r²SCAN predicts that CuZr₂Sc [P4mm] has a L* value of 79, a CIELAB a* of 3, a b* (CIELAB color) of 2 and a chroma (C*_ab) of 4.

r2SCAN + spin-orbit coupling predicts that holes in Al₂SbP [I4̄2d] has a maximum PF/τ at 300 K of 11 ×10¹⁰ W/(m K² s), a maximum PF/τ at 600 K of 37 ×10¹⁰ W/(m K² s) and a maximum PF/τ at 900 K of 64 ×10¹⁰ W/(m K² s).

r2SCAN+rVV10 gives the cubic TiC (100)/orthorhombic GeSe (100) interface a shortest distance across the interface of 2.81 Å and a dipole potential step across the interface of 0.08 eV.

HSE predicts that AlSr₂BaO₄F [I4/mcm] has a theoretical energy band gap of 6.12 eV.

HSE06 + spin-orbit coupling predicts that electrons in Sc2GeTe4 [C2/m] has a maximum PF/τ at 300 K of 15 ×10¹⁰ W/(m K² s), a maximum PF/τ at 600 K of 35 ×10¹⁰ W/(m K² s) and a maximum PF/τ at 900 K of 53 ×10¹⁰ W/(m K² s).

r²SCAN predicts that Ga₅CuMo₂ [P4̄m2] (remark: metallic, and in good metals electrons carry most of the heat) has a B/G ratio of 1.59, a longitudinal sound velocity v_L of 5.83 km s⁻¹, a shear wave velocity of 3.40 km s⁻¹, an average elastic wave velocity v_m of 3.78 km s⁻¹, a Θ_D of 461 K and a κ_L,min of 1.2 W/(m K).

vdW-DF2 gives lutetium substituting for barium in B8 barium oxide (substituted fraction x = 1/18) (remark: doubtful) a total magnetization of the cell of 0.004 μ_B and a largest local magnetic moment (spin contribution) of 0.000 μ_B.

r2SCAN+rVV10 gives Si-Y-O-N glass (cation ratio Si:Y = 72:28, N/(N+O) = 0.52) (remark: a learned potential made the glass) a Cahill-Watson-Pohl minimum thermal conductivity at T = 300 K of 1.2 W/(m K), a Cahill-Pohl minimum thermal conductivity at high temperature of 1.5 W/(m K), a longitudinal sound velocity v_l of 7.11 km s⁻¹ and a transverse acoustic velocity of 3.89 km s⁻¹.